First-principles data

K₃RbZnP₂ (R3m, rhombohedral) by GGA-PBEsol => E_form -0.4 eV atom⁻¹
RbMnC₃N₃ (Fm3̄m, cubic), lattice fixed to that of CsMnC₃N₃ by MN15-L => D(E) averaged from about 0.4 eV below to about 0.4 eV above E_F 0.213 states/eV per atom, spin polarization near the Fermi level -100 %, largest local spin magnetic moment μ_spin 1.774 μB
Rb₂Y₂PaSe₆ (C2/m, monoclinic) by r2SCAN+rVV10 => electric field gradient V_zz at Rb -4.44 ×10²¹ V/m², asymmetry parameter η of the Rb EFG tensor 0.05, Rb quadrupolar coupling magnitude 14.3 MHz, highest Rb NQR frequency 7.16 MHz, electric field gradient V_zz at Y 1.44 ×10²¹ V/m², asymmetry parameter η of the Y EFG tensor 0.21
Al₀.₇Sr₀.₃O₁.₃₅ glass by r2SCAN with HSE06's shift (remark: a learned potential made the glass) => theoretical optical band gap E_g from the Tauc plot 5.295 eV, index of refraction at 633 nm 1.681
La3ZnGaSe7 (P63), La vacancy by r2SCAN+rVV10 with HSE06 band edges => 0–0 transition energy for electron capture starting from charge state +1 1.44 eV, lattice relaxation energy for electron capture by the +1 charge state 0.92 eV, mean energy of the phonons coupled to electron capture by a center of charge +1 14 meV, S (Huang–Rhys, lower bound) for e⁻ capture at q = +1 64.1, classical NMP barrier (e⁻ capture, initial charge state +1) 0.07 eV
Rh2O3(II)-type aluminum oxide, point defect In_{Al}, 1 out of 16 by rev-vdW-DF2 => theoretical widest gap in the density of states around E_F 4.929 eV, theoretical energy of the lowest unoccupied state relative to the highest occupied state 4.929 eV [measured: undoped Al2O3 (phase not stated): band gap = 8.7 eV]
BaZn₃Sn₄O₁₂ (Im3̄, cubic), at 600 kelvin by r²SCAN => κ_lat 3.3 W/m·K, phonon thermal conductivity of the isotopically pure crystal 3.4 W/m·K, lattice thermal conductivity at a grain size of 100 nm 2.8 W/m·K, lattice thermal diffusivity 1.0 mm²/s, volumetric heat capacity at constant volume 3.28 MJ/(m³ K), mode-heat-capacity-weighted average anharmonic linewidth as a percentage of frequency 4.5
BaMgVF₇ (P2₁/c, monoclinic) by r2SCAN+U => elastic constant C44 35.3 GPa, elastic constant C55 34.0 GPa, elastic constant C66 40.2 GPa, elastic constant C15 6.3 GPa, elastic constant C25 -6.9 GPa, elastic constant C35 7.4 GPa
Cu2Au4Zn5 (P2/m) by r²SCAN => elastic constant C44 41.8 GPa, elastic constant C55 34.5 GPa, elastic constant C66 41.1 GPa, elastic constant C15 -1.4 GPa, elastic constant C25 2.6 GPa, elastic constant C35 1.1 GPa
Ca₃BiP (Pm3̄m, cubic) by r2SCAN+rVV10 => atomic volume 31 Å3/atom
TiWTc (Cmcm) by r²SCAN => partial DOS of Ti 3d states at E_F per eV and Ti atom 0.32, partial DOS of W 5d states at E_F per eV and W atom 0.31, partial DOS of Tc 4d states at E_F per eV and Tc atom 0.28
Ta4Nb3Pd (P4/mmm) by r²SCAN => real part of the dielectric constant at a wavelength of 633 nm -8.4, ε″(633 nm) 20
La₃Mg (C2/m, monoclinic) by r²SCAN => spectral reflectance R(λ) at 450 nm 71 %, spectral reflectance R(λ) at 550 nm 73 %, spectral reflectance R(λ) at 633 nm 71 %, spectral reflectance R(λ) at 650 nm 71 %
LaIr5 on ZnO(0001) by r2SCAN with HSE06 band edges (remark: this method failed its lab check) => φ_Bn -0.27 eV, φ_Bp 2.77 eV
calcium metatantalate (CaTa₂O₆) (P4₂/mnm, tetragonal) by r²SCAN => 5d-projected electron count per Ta site in the occupied bands 2.3, normalized first moment of the occupied Ta 5d projected density of states about the VBM -4.05 eV, 2p-projected electron count per O site in the occupied bands 5.0, normalized first moment of the occupied O 2p projected density of states about the VBM -2.63 eV
RbCdCl3 (Pnma), Ag on Cd's site, in the growth that favours it most by r2SCAN+rVV10 with HSE06 band edges => defect formation energy of the +1 charge state for E_F at the valence band edge -0.13 eV, defect formation energy of the 0 charge state for E_F at the valence band edge 0.71 eV, defect formation energy of the -1 charge state for E_F at the valence band edge 2.84 eV
VFeNi2 (P4/mmm) by r2SCAN + spin-orbit coupling => m_orb(V) for M ∥ c -0.022 μB, V orbital moment for magnetization along the a axis -0.010 μB, Ni orbital moment for magnetization along the a axis 0.014 μB
Ca₅MgNi₄ (C2/m, monoclinic) by r²SCAN => elastic constant C46 10.6 GPa
Ag6ZnF8 (R-3) by r²SCAN => one-dimensional rms displacement of Ag atoms at 0 K 0.049 Å, one-dimensional rms displacement of Zn atoms at 0 K 0.044 Å, one-dimensional rms displacement of F atoms at 0 K 0.072 Å
Rb2ZnPo2 (Ibam) by GGA-PBEsol => m_e* 0.14 m₀
La2MoO6 (I41/acd), Cl on O's site, site 16e at 0.24 0 0.25, in the growth that favours it most by r2SCAN with HSE06 band edges (remark: further charges may be stable) => defect formation energy of the +1 charge state for E_F at the valence band edge -0.80 eV
ZrPdSi (Pnma) by r²SCAN => theoretical band gap 0.0 eV
NbMo₃Co₃ (P6̄m2, hexagonal) by RPA@r2SCAN => formation energy referenced to the P6/mmm phases of Mo₄Co₃ and Nb₄Co₃ -28.16 meV per atom
BaPuBr₆ (R3̄, rhombohedral) by r2SCAN+U => modulus of the Pu atomic spin moment with SO coupling 3.84 μB, total spin magnetization with SOC 3.86 μB per formula unit
Ca₄RuO₆ (R3̄c, rhombohedral), uniaxial strain ∥ [0001]: -0.8% by HSE => largest local spin magnetic moment μ_spin 1.560 μB
Pd₄NiCuSn₂ (Pmmm, orthorhombic) by HISS => Debye temperature from elastic wave velocities 300.1 K
sphalerite (zinc sulphide), Hᵢ-Hᵢ complex by r²SCAN => binding energy of the complex for Hᵢ⁺ + Hᵢ⁺ -> (Hᵢ-Hᵢ)²⁺ (> 0 is attractive) -0.43 eV, binding energy of the complex for Hᵢ⁻ + Hᵢ⁺ -> (Hᵢ-Hᵢ)⁰ (> 0 is attractive) 2.57 eV
molybdenum digermanide (MoGe₂) (P6₂22, hexagonal) by CHGNet 0.3.0 (machine-learned potential) (remark: without LO-TO splitting) => highest-frequency Γ mode without LO–TO splitting 231 cm^-1
Hf₂Ir₂Co₂InAl (P4̄m2, tetragonal), point defect Zn_{Co}, 1 out of 8 by r²SCAN => D(E) averaged from about 0.4 eV below to about 0.4 eV above E_F 0.324 states/eV per atom, spin polarization near the Fermi level 57.35 %, net magnetic moment of the simulation cell (spin only) 7.016 μB, largest local spin magnetic moment μ_spin 1.370 μB
MnSiPO (Pmc2₁, orthorhombic) by r²SCAN => m_e* 1.20 m₀
Nd₂ZnO₄ (P4₂/ncm, tetragonal) by r²SCAN => ρ 7.32 g/cm³, signed distance to the hull of all other phases (positive above) 78 meV per atom
YPtSi₂ (Cmcm, orthorhombic) by r²SCAN => theoretical band gap 0.0 eV